First-principles data

At the r2SCAN level, Y₆TaO₁₂ (#148) shows a mean Y Bader volume of 12.4 Å^3, a mean Ta Bader volume of 9.2 Å^3 and a mean O Bader volume of 14.5 Å^3.

At the r²SCAN+rVV10 level, La8Bi3AsTe4 (R-3m) shows a mean La Bader volume of 24.8 Å^3, a mean Bi Bader volume of 45.3 Å^3, a mean As Bader volume of 38.0 Å^3 and a mean Te Bader volume of 43.9 Å^3.

At the r2SCAN level, SrMgIn₂ (#63) shows a mean Sr Bader volume of 21.6 Å^3, a mean Mg Bader volume of 10.2 Å^3 and a mean In Bader volume of 40.7 Å^3.

According to r²SCAN+rVV10, C₉H₆Br₃N (#2) has a mean C Bader volume of 9.7 Å^3, a mean H Bader volume of 6.5 Å^3, a mean N Bader volume of 11.0 Å^3 and a mean Br Bader volume of 34.7 Å^3.

At the r²SCAN+U level, Ca₂Fe(BO₃)₂ (#12) shows a mean Ca Bader volume of 11.6 Å^3, a mean Fe Bader volume of 9.2 Å^3, a mean B Bader volume of 1.5 Å^3 and a mean O Bader volume of 13.5 Å^3.

According to r2SCAN, Li₄BiInO₆ (#5) has a mean Li Bader volume of 3.2 Å^3, a mean Bi Bader volume of 12.1 Å^3, a mean In Bader volume of 11.3 Å^3 and a mean O Bader volume of 14.9 Å^3.

At the r2SCAN level, V2Pd8Zn (C2/m) shows a mean V Bader volume of 10.1 Å^3, a mean Pd Bader volume of 16.1 Å^3 and a mean Zn Bader volume of 11.6 Å^3.

At the r2SCAN level, LaSc₄Mg₅ (#123) shows a mean La Bader volume of 32.3 Å^3, a mean Sc Bader volume of 18.8 Å^3 and a mean Mg Bader volume of 28.2 Å^3.

According to r2SCAN, Y6Cu2Ag (Immm) has a mean Y Bader volume of 22.5 Å^3, a mean Cu Bader volume of 28.2 Å^3 and a mean Ag Bader volume of 41.1 Å^3.

At the r²SCAN+rVV10 level, C₁₂H₁₂Ag₂N₈Zn (#114) shows a mean Ag Bader volume of 24.9 Å^3, a mean Zn Bader volume of 12.0 Å^3, a mean C Bader volume of 10.6 Å^3, a mean N Bader volume of 13.8 Å^3 and a mean H Bader volume of 6.5 Å^3.

According to r2SCAN, HfZr2P (Cmcm) has a mean Hf Bader volume of 20.2 Å^3, a mean Zr Bader volume of 18.4 Å^3 and a mean P Bader volume of 22.1 Å^3.

At the r²SCAN+rVV10 level, Fr2Cd2S3 (C2/m) shows a mean Fr Bader volume of 42.1 Å^3, a mean Cd Bader volume of 20.2 Å^3 and a mean S Bader volume of 32.4 Å^3.